Simulation summary

GaSiCN in Pmm2 was studied in r²SCAN, where its magnetic moment per formula unit equals 0.00 μB. Within r²SCAN, BaTl2Te2O8 in R-3m is found to have a total spin moment per formula unit of 0.00 μB. GaCoFeMn in Pmmm was studied in r²SCAN, where its net moment per formula unit equals 7.38 μB. Co2FeMn in Cmm2 was studied in r²SCAN (remark: another spin order may be lower), where its net magnetic moment equals 9.32 μB per formula unit.